{"compound": "Y₅Te₅S₂", "space_group": "No. 12", "method": "r2SCAN+rVV10", "ħω_p (intraband, unscreened) [eV]": 1.87, "minimum unscreened ħω_p over polarizations [eV]": 1.04, "lowest plasmon energy ħω_pl [eV]": 16.29, "solar absorptance at zero transmittance [%]": 73, "visible transmittance T_vis at a film thickness of 10 nm [%]": 70, "width of the hyperbolic frequency range [eV]": 0.20}
{"compound": "Bi3S4", "space_group": "R-3m", "method": "r2SCAN+rVV10", "ħω_p (intraband, unscreened) [eV]": 2.91, "minimum unscreened ħω_p over polarizations [eV]": 0.97, "lowest plasmon energy ħω_pl [eV]": 17.27, "solar absorptance at zero transmittance [%]": 56, "visible transmittance T_vis at a film thickness of 10 nm [%]": 37, "width of the hyperbolic frequency range [eV]": 0.30}